Calculated properties

Zn₂Ga (Cmcm); r2SCAN; number of 3d electrons per zinc atom in filled states: 10; centre of gravity of the occupied Zn 3d states with respect to the Fermi energy: -7.96 eV; number of 4s electrons per gallium atom in filled states: 1.4; centre of gravity of the occupied Ga 4s states with respect to the Fermi energy: -6.15 eV; number of 4p electrons per gallium atom in filled states: 2.6; centre of gravity of the occupied Ga 4p states with respect to the Fermi energy: -4.38 eV
BiCoTeO₆ (P3̄1c); r2SCAN+U; number of 5s electrons per tellurium atom in filled states: 0.7; mean energy of the filled tellurium 5s states measured from the valence band edge: -9.86 eV; number of 5p electrons per tellurium atom in filled states: 1.2; mean energy of the filled tellurium 5p states measured from the valence band edge: -5.87 eV; number of 2p electrons per oxygen atom in filled states: 5.0; mean energy of the filled oxygen 2p states measured from the valence band edge: -3.22 eV